Calculated properties

compound & symmetry & functional & result \\
\hline
triclinic Ag$_{3}$Zn$_{4}$Al$_{4}$ & P$\bar{1}$, no. 2 & r²SCAN & unit cell volume (Z = 1) 172.8 Å³ \\
hexagonal PbRhO$_{3}$ & P6$_{3}$/mmc, no. 194 & MACE-MPA-0 (machine-learned potential) & unit cell volume 139.1 Å³; number of formula units Z 2 \\
orthorhombic Pd$_{4}$Cu & Fmmm, no. 69 & r²SCAN & unit cell volume (Z = 4) 285.2 Å³; volume per atom 14.26 Å³ \\
rock-salt SnSe & Fm-3m & GGA-PBEsol & unit cell volume 209.8 Å³; number of formula units Z 4; volume per atom 26.22 Å³ \\